{"compound": "BiI6InNa2", "space_group": "No. 146", "system": "-0.5% (0001) biaxial strain", "method": "B3PW91", "theoretical band gap [eV]": 2.64}
{"compound": "Ti5PdPt2", "space_group": "P-4m2", "method": "r2SCAN meta-GGA", "interband contribution to ε2 at 0.5 eV": 86, "interband contribution to ε2 at 0.75 eV": 63, "interband contribution to ε2 at 1 eV": 51, "interband contribution to ε2 at 1.25 eV": 42, "interband contribution to ε2 at 1.5 eV": 35, "interband contribution to ε2 at 2 eV": 20}
{"compound": "bilayer with HfSeS on top of ZrSeS", "method": "r2SCAN+rVV10 with HSE06 band edges", "conduction-band offset (HfSeS minus ZrSeS) [eV]": 0.138}
{"compound": "Cl2NbS2", "space_group": "No. 12", "system": "(010) slab, outermost layer 2 Cl, subsurface Nb, from the bulk band edges", "method": "r2SCAN+rVV10", "surface EA [eV]": 4.82}
{"compound": "Ga2In3Sn3", "space_group": "No. 71", "method": "r2SCAN meta-GGA", "DOS at the Fermi level (SOC included) [per eV per atom]": 0.48}
{"compound": "As2MgO7V", "space_group": "No. 14", "method": "r2SCAN+U", "hull distance [meV per atom]": 70, "theoretical density [g/cm3]": 3.99}
{"compound": "Co3Ga4Ni4Zn", "space_group": "No. 123", "method": "r2SCAN meta-GGA", "remark": "the magnetic order is undecided", "max. atomic moment [Bohr magnetons]": 2.19, "saturation magnetization [T]": 0.44, "absolute value of the spin polarization at EF [%]": 33, "energy of the lowest non-ferromagnetic order relative to the ferromagnetic state [meV per magnetic atom]": 0.0}
{"compound": "CoGeTe3", "space_group": "R-3", "method": "r2SCAN+rVV10", "per-axis rms displacement of Co atoms from equilibrium at 0 K [Å]": 0.041, "per-axis rms displacement of Ge atoms from equilibrium at 0 K [Å]": 0.045, "per-axis rms displacement of Te atoms from equilibrium at 0 K [Å]": 0.038}
{"compound": "FeHgZr2", "space_group": "No. 123", "method": "PET-OMat-S (machine-learned potential)", "B0 [GPa]": 101}
{"compound": "amorphous Ti50Zr35Ta15 oxide", "method": "r2SCAN+rVV10", "remark": "a learned potential made the glass", "high-frequency dielectric constant": 5.16, "static dielectric constant": 27.1}
{"compound": "TlIn2F7", "space_group": "Immm", "method": "r2SCAN+rVV10", "formation energy from the elements [eV per atom]": -2.69}
{"compound": "Ho6Zn23", "space_group": "No. 225", "method": "r2SCAN meta-GGA", "remark": "4f levels left out", "theoretical band gap [eV]": 0.00}
{"compound": "LaAu3Al4", "space_group": "P4/mmm", "method": "r2SCAN meta-GGA", "G-modulus [GPa]": 40.0, "elastic modulus (E) [GPa]": 107, "Poisson's coefficient ν": 0.33, "theoretical density [g/cm3]": 8.74, "bulk modulus [GPa]": 108, "universal elastic anisotropy (AU)": 0.28}
{"compound": "HgK2Se4Sn", "space_group": "No. 121", "system": "at 2 GPa", "method": "DFT (PBEsol)", "minimum optical phonon frequency ω_min at the Γ point (imaginary modes negative) [cm^-1]": 36.56, "average high-frequency dielectric constant": 7.472, "zero-frequency electronic refractive index (directional average)": 2.733, "birefringence n∥ − n⊥ relative to the optic axis": 0.564}
{"compound": "Ga3K", "space_group": "No. 119", "method": "r2SCAN meta-GGA", "formation energy from the elements [eV per atom]": -0.23}
{"compound": "mazorite (Ba3O8P2)", "method": "AFQMC on cohesion (with the RPA's size correction)", "E_coh (AFQMC) [eV per atom]": 5.85, "fraction of the cohesive energy due to electron correlation [%]": 35}